Calculated properties

Q: What does r2SCAN give for LaPd<sub>6</sub>Zn [P4/mmm, no. 123]?
A: The average imaginary part of the interband relative permittivity (800–2500 nm) is 33.

Task: estimate the r2SCAN result for Ca<sub>2</sub>AuGa<sub>12</sub> [P4/mmm, no. 123].
Answer: average imaginary part of the interband relative permittivity (800–2500 nm) 38

Q: What does r2SCAN give for MgZr<sub>5</sub>Rh<sub>6</sub> [Immm, no. 71]?
A: The average imaginary part of the interband relative permittivity (800–2500 nm) is 32.

Task: estimate the r2SCAN result for Ta<sub>2</sub>CuP [P2<sub>1</sub>/m, no. 11].
Answer: average imaginary part of the interband relative permittivity (800–2500 nm) 41

Q: What does r2SCAN give for Sr3Zn2Si4 [C2/m]?
A: The average imaginary part of the interband relative permittivity (800–2500 nm) is 14.

Task: estimate the r2SCAN result for Sc6BSe5 [C2/m].
Answer: average imaginary part of the interband relative permittivity (800–2500 nm) 6.2

Task: estimate the r2SCAN+rVV10 result for BaBi<sub>2</sub>As<sub>2</sub> [R-3m, no. 166].
Answer: average imaginary part of the interband relative permittivity (800–2500 nm) 24

Q: What does r2SCAN give for SrFeCoSi<sub>2</sub> [I-4m2, no. 119]?
A: The average imaginary part of the interband relative permittivity (800–2500 nm) is 21.

Task: estimate the r2SCAN result for RhIrGa2 [P4/mmm].
Answer: average imaginary part of the interband relative permittivity (800–2500 nm) 22

Task: estimate the r2SCAN result for Ag<sub>5</sub>As [Amm2, no. 38].
Answer: average imaginary part of the interband relative permittivity (800–2500 nm) 42

Task: estimate the r2SCAN result for Sc<sub>2</sub>FeIr<sub>5</sub>B<sub>2</sub> [P4/mbm, no. 127].
Answer: average imaginary part of the interband relative permittivity (800–2500 nm) 19

Task: estimate the r2SCAN result for Sc<sub>2</sub>Se [P6<sub>3</sub>/mmc, no. 194].
Answer: average imaginary part of the interband relative permittivity (800–2500 nm) 13